Simulation summary

We ran DFT (r2SCAN) on cubic Cs2F6RbY (Fm-3m) and found that its conventional cell volume (40 atoms) is 899.2 Å³ and its volume per atom is 22.48 Å³.
We ran MACE-MPA-0 (machine-learned potential) on cubic perovskite CsF3Zn and found that its conventional cell volume is 79.06 Å³ and its number of atoms in the cell is 5.